With r2SCAN+rVV10, we obtain for I-4 BAsO4(100) on R-3m CaCN2(01-12) a work of separation W_sep of 0.54 J m-2, a minimum atom–atom distance between film and substrate of 2.01 Å and an interfacial dipole energy of 1.72 eV.
Calculations on orthorhombic YScGe2 [Pmc2_1, no. 26] with r²SCAN yield a reflectivity at 450 nm of 44 %, a reflectivity at 550 nm of 45 %, a reflectivity at 633 nm of 41 % and a reflectivity at 650 nm of 41 %.